Calculated properties

Crystal	Symmetry	Functional	CIELAB lightness L*	CIELAB a*	Color parameter b*	Chroma in the CIE L*a*b* colour space
cubic Cu3Pd3B	Fd-3m, no. 227	r2SCAN	82	-4	3	5
tetragonal Pt4MgSr2Si3	P-4m2, no. 115	r2SCAN	78	2	3	4
La2Pd2Bi	P4/mbm	r²SCAN+rVV10	73	4	0.00	4
orthorhombic Al5Pd3Ca2	Ibam, no. 72	r2SCAN	81	1	12	12